With r2SCAN+SOC, we obtain for Ge$_{4}$SiS$_{6}$ (#9) a S (undoped, 900 K) of -355 μV K⁻¹.
Calculations on ordered Ba$_{0.5}$Sr$_{0.5}$As$_{3}$ (#8) with HSE06+SOC yield a S (undoped, 300 K) of 54 μV K⁻¹, a S (undoped, 600 K) of 11 μV K⁻¹ and a S (undoped, 900 K) of -5 μV K⁻¹.
With HSE06+SOC, we obtain for Ba3SrCa2Te6 (C2/m) a S (undoped, 900 K) of -294 μV K⁻¹.
Calculations on CaCuAs (calcium copper arsenide) (#194) with HSE06+SOC yield a Seebeck coefficient along a at zero doping and T = 300 K of 569 μV K⁻¹, a Seebeck coefficient along a at zero doping and T = 600 K of 284 μV K⁻¹, a Seebeck coefficient along a at zero doping and T = 900 K of 200 μV K⁻¹, an undoped thermopower at 300 K with ∇T along c of -277 μV K⁻¹, an undoped thermopower at 600 K with ∇T along c of -229 μV K⁻¹ and an undoped thermopower at 900 K with ∇T along c of -201 μV K⁻¹.
With r2SCAN+SOC, we obtain for GeP$_{3}$ (#166) (remark: The undoped crystal's own electrons and holes change the coefficient by 10 μV/K or more up to 10²¹ per cm³ at 300 K, up to 10²¹ at 600 K and up to 10²¹ at 900 K, and the second set's often at heavier doping and lower temperature too. Those values hang on the overlap, and on giving electrons and holes the same relaxation time. r2SCAN can close a real gap. HSE06 gives these bands no gap) a S (undoped, 300 K) of 3 μV K⁻¹, a S (undoped, 600 K) of 6 μV K⁻¹ and a S (undoped, 900 K) of 9 μV K⁻¹.
With r2SCAN+SOC, we obtain for SbTeI (#12) (remark: The undoped crystal's own electrons and holes change the coefficient by 10 μV/K or more up to 10¹⁹ per cm³ at 900 K, and the second set's often at heavier doping and lower temperature too. Those values hang on the gap, and on giving electrons and holes the same relaxation time. r2SCAN usually makes a gap too narrow. HSE06 gives these bands a gap of 1.04 eV) a S (undoped, 600 K) of -421 μV K⁻¹ and a S (undoped, 900 K) of -271 μV K⁻¹.
Calculations on the Nd-Ag-Pb compound NdAgPb (#186) with r2SCAN+SOC (remark: The undoped crystal's own electrons and holes change the coefficient by 10 μV/K or more up to 10²⁰ per cm³ at 300 K, up to 10²⁰ at 600 K and up to 10²⁰ at 900 K, and the second set's often at heavier doping and lower temperature too. Those values, of which some even have their sign reversed, hang on the overlap, and on giving electrons and holes the same relaxation time. r2SCAN can close a real gap. In the DFT code and without spin-orbit coupling, HSE06 gives these bands no gap) yield a S (undoped, 300 K) of -21 μV K⁻¹, a S (undoped, 600 K) of -31 μV K⁻¹ and a S (undoped, 900 K) of -33 μV K⁻¹.
With r2SCAN+SOC, we obtain for CuZnGaSe3 (Cm) (remark: The undoped crystal's own electrons and holes change the coefficient by 10 μV/K or more up to 10¹⁸ per cm³ at 600 K and up to 10¹⁹ at 900 K, and the second set's often at heavier doping and lower temperature too. Those values, of which some even have their sign reversed, hang on the gap, and on giving electrons and holes the same relaxation time. r2SCAN usually makes a gap too narrow. HSE06 gives these bands a gap of 1.17 eV) an intrinsic thermopower along the most conductive direction at 300 K of -215 μV K⁻¹, an intrinsic thermopower along the most conductive direction at 600 K of -87 μV K⁻¹, an intrinsic thermopower along the most conductive direction at 900 K of -52 μV K⁻¹, an undoped Seebeck coefficient along the second-best conducting direction at 300 K of -589 μV K⁻¹, an undoped Seebeck coefficient along the second-best conducting direction at 600 K of -304 μV K⁻¹ and an undoped Seebeck coefficient along the second-best conducting direction at 900 K of -219 μV K⁻¹.